DFT results

r²SCAN gives grandidierite MgAl3SiO6(BO3) (remark: without LO-TO splitting) a highest zone-center phonon frequency of 1469 cm-1.

PBEsol gives Pb4SnSTe4 (R3m) a bulk modulus of 48 GPa.

r²SCAN gives the (001) surface of KBiO2 (C2/c) (ending in O over KBi, from the bulk band edges) a surface electron affinity of 2.30 eV.

HSE06 gives a random alloy of Sb1.8As0.2Te3 (R-3m) a gaps to the conduction edge at other points (near k = (0.13, 0.13, 0)) of 0.62 eV, a gaps to the conduction edge at other points (near k = (0, 0.13, 1.23)) of 0.63 eV, a gaps to the conduction edge at other points (near k = (0.07, 0.07, 0)) of 0.65 eV, a gaps to the conduction edge at other points (zone-boundary point k = (0.5, 0, 0.5)) of 0.67 eV and a gaps to the conduction edge at other points (near k = (0.23, 0, 0.8)) of 0.79 eV.

r²SCAN gives CaAg2(SeO3)2 (C2/m) a volume of 14.4 Å³/atom.

r²SCAN predicts that Ba4PdAg2 (C2/m) has a nearest neighbours (Ag–Ag) of 2.89 Å and a nearest neighbours (Ba–Pd) of 3.17 Å.

r²SCAN predicts that Ta3Ni2Ga (C2/m) (remark: the magnetic order is undecided) has a largest atomic moment of 0.19 μB, a magnetisation of 0.02 T and a size of the spin polarisation at Fermi level of 1 %.

HISS gives La2Co2Al (Immm) a lowest optical phonon at the zone centre (negative if imaginary) of 76.45 cm⁻¹.